{"compound": "Li2AlInI6", "space_group": "Fm-3m", "method": "PET-OMat-S (machine-learned potential)", "cell volume V [Å³]": 1724, "number of atoms in the cell": 40, "volume per atom [Å³]": 43.11}
{"compound": "MgCu2SiSe4", "space_group": "I-42m", "method": "HSE06", "cell volume V [Å³]": 355.9, "number of atoms in the cell": 16}
{"compound": "RuCo2", "space_group": "Amm2", "method": "LDA", "cell volume V [Å³]": 131.8, "number of atoms in the cell": 12, "volume per atom [Å³]": 10.98}
{"compound": "CsHN2MoO9", "space_group": "P21/c", "method": "PET-OMat-S (machine-learned potential)", "cell volume V (Z = 4) [Å³]": 1019}
{"compound": "NaNbS2", "space_group": "P-6m2", "method": "PBEsol", "cell volume V (4 atoms) [Å³]": 70.22}
{"compound": "Be4Si4SbNAs6", "space_group": "P1", "method": "PET-OMat-S (machine-learned potential)", "cell volume V [Å³]": 292.8, "number of formula units Z": 1, "volume per atom [Å³]": 18.30}
{"compound": "La3Cr4AmO12", "space_group": "Pm", "method": "r²SCAN+U", "cell volume V [Å³]": 234.4, "number of atoms in the cell": 20}
{"compound": "AgFeS2 (silver iron sulfide)", "space_group": "I-4", "method": "MACE-MPA-0 (machine-learned potential)", "cell volume V (Z = 4) [Å³]": 311.6}
{"compound": "NaCl-type strontium telluride", "method": "PBE", "cell volume V (Z = 4) [Å³]": 304.1}
{"compound": "Ge2VN4", "space_group": "P63/mmc", "method": "r²SCAN", "cell volume V (Z = 2) [Å³]": 157.1}
{"compound": "Hf6P2As", "space_group": "P-62m", "method": "PET-OMat-S (machine-learned potential)", "cell volume V (9 atoms) [Å³]": 166.1}
{"compound": "Sc2TaNbO8", "space_group": "I-4", "method": "MACE-MPA-0+D3(BJ) (machine-learned potential)", "cell volume V [Å³]": 264.4, "number of formula units Z": 2}
{"compound": "MgLa2Hg3", "space_group": "P4/mmm", "method": "r²SCAN", "cell volume V [Å³]": 156.4, "number of formula units Z": 1}
{"compound": "Zn2LaS3", "space_group": "P-3m1", "method": "LDA", "cell volume V [Å³]": 109.3, "number of atoms in the cell": 6}
{"compound": "Pt3Au2", "space_group": "P-3m1", "method": "PBEsol", "cell volume V [Å³]": 78.93, "number of atoms in the cell": 5, "volume per atom [Å³]": 15.79}
{"compound": "WO3", "space_group": "P4/nmm", "method": "PBEsol", "cell volume V (Z = 2) [Å³]": 111.5}
{"compound": "ZrTi2Co", "space_group": "P4/mmm", "method": "r²SCAN", "cell volume V [Å³]": 66.36, "number of atoms in the cell": 4, "volume per atom [Å³]": 16.59}
{"compound": "Tl4GeTe3", "space_group": "Cc", "method": "r²SCAN+rVV10", "cell volume V (32 atoms) [Å³]": 1018, "volume per atom [Å³]": 31.81}
{"compound": "WS2", "space_group": "P-6m2", "method": "GFN1-xTB (tight binding)", "remark": "doubtful: it relaxed to a cell whose proportions differ from the given one's by over 8%", "cell volume V [Å³]": 54.92, "number of formula units Z": 1, "volume per atom [Å³]": 18.31}
{"compound": "HfTiS4", "space_group": "P2/m", "method": "PBE+D3(BJ)", "cell volume V (6 atoms) [Å³]": 118.8, "volume per atom [Å³]": 19.81}
{"compound": "CrMoO6", "space_group": "P4/mmm", "method": "SevenNet-0 (machine-learned potential)", "cell volume V (8 atoms) [Å³]": 107.5}
{"compound": "TiSiO4 (titanium orthosilicate)", "space_group": "Cmmm", "method": "SevenNet-l3i5+D3(BJ) (machine-learned potential)", "cell volume V (Z = 2) [Å³]": 109.9}
{"compound": "Ti2InN3", "space_group": "P-3m1", "method": "PBEsol", "cell volume V [Å³]": 62.45, "number of formula units Z": 1, "volume per atom [Å³]": 10.41}
{"compound": "Hf6MoCu", "space_group": "Pmmm", "method": "BEEF-vdW", "cell volume V (8 atoms) [Å³]": 160.9}
{"compound": "Zn3AgCu2", "space_group": "P4/mmm", "method": "r²SCAN", "cell volume V [Å³]": 80.88, "number of formula units Z": 1}
{"compound": "TiNi2Si6", "space_group": "P-3m1", "method": "PBEsol", "cell volume V [Å³]": 126.3, "number of formula units Z": 1}
{"compound": "Mg2HfO4", "space_group": "C2/m", "method": "PBEsol+U", "cell volume V [Å³]": 180.5, "number of atoms in the cell": 14, "volume per atom [Å³]": 12.90}
{"compound": "FeRu3Ga12", "space_group": "Amm2", "method": "PBEsol", "cell volume V [Å³]": 539.6, "number of formula units Z": 2}
{"compound": "PtCo2NiGe2", "space_group": "Pmm2", "method": "PBEsol", "cell volume V (6 atoms) [Å³]": 76.24}
{"compound": "AgCNS", "space_group": "P63mc", "method": "PBEsol", "cell volume V [Å³]": 172.9, "number of formula units Z": 2}
{"compound": "Li3Al3Sb2Te2Br2", "space_group": "P-4m2", "method": "r²SCAN+rVV10", "cell volume V (Z = 1) [Å³]": 333.6, "volume per atom [Å³]": 27.80}
{"compound": "CsRbZnO2", "space_group": "Ima2", "method": "r²SCAN", "cell volume V [Å³]": 414.2, "number of atoms in the cell": 20}